DFT results

According to DD-RSH-CAM, Cs2Cu2Cl2IBr (Amm2, No. 38) (+1.5% axial strain in the [001] direction) has a calculated band-gap energy of 5.22 eV.
According to r2SCAN, PdAgZn5 (Imma) has a Pd 4d projected DOS at the Fermi level (states/eV per Pd atom) of 0.14, an Ag 4d projected DOS at the Fermi level (states/eV per Ag atom) of 0.036 and a Zn 3d projected DOS at the Fermi level (states/eV per Zn atom) of 0.005.
According to r2SCAN, La2MgNi9 (R3m) (remark: the magnetic order is undecided) has a maximum local magnetic moment of 0.36 μ_B, a magnetization of 0.14 T, a magnitude of the spin polarization at the Fermi level of 48 % and a FM stabilisation energy against the most favourable competing order of 2 meV per magnetic atom.
According to r2SCAN, FeCo3 (Pmma, No. 51) has a ΔE_f of -0.08 eV/atom.
At the r2SCAN level, CuNiCoSe4 (Imma, No. 74) shows a calculated band-gap energy of 0.00 eV.
At the r2SCAN level, ZrCoRu2C (P4/mmm) shows a Co–C nearest-neighbor distance of 1.93 Å, a Ru–C nearest-neighbor distance of 2.04 Å and a Zr–Ru nearest-neighbor distance of 2.81 Å.
At the r2SCAN level, SrMgRhZn (R3m, No. 160) shows a Rh–Zn nearest-neighbor distance of 2.54 Å, a Mg–Rh nearest-neighbor distance of 2.70 Å and a Sr–Mg nearest-neighbor distance of 3.22 Å.
According to r²SCAN+rVV10, K2LaUTe4 (P2/m, No. 10) has a magnitude of the U spin magnetic moment with spin-orbit coupling of 2.66 μ_B and a net spin magnetic moment including spin–orbit interaction of 2.89 μB per formula unit.
According to r²SCAN+rVV10, K2MnZr3S8 (R3m, No. 160) has a volume of 26.6 Å3/atom.
According to r²SCAN+rVV10, Y6BeBr10 (P-1, No. 2) has a magnetization of 0.019 T and a degree of spin polarisation at the Fermi energy of 11 %.
According to r2SCAN, NbV3Sn2C2 (P3m1, No. 156) has a mean Bader basin volume V_Bader of Nb of 13.7 Å³, a mean Bader basin volume V_Bader of V of 9.7 Å³, a mean Bader basin volume V_Bader of Sn of 23.4 Å³ and a mean Bader basin volume V_Bader of C of 11.6 Å³.
At the r2SCAN level, Rh5InAl4 (P4/mmm, No. 123) shows a mean Bader basin volume V_Bader of Rh of 20.7 Å³, a mean Bader basin volume V_Bader of In of 15.3 Å³ and a mean Bader basin volume V_Bader of Al of 5.0 Å³.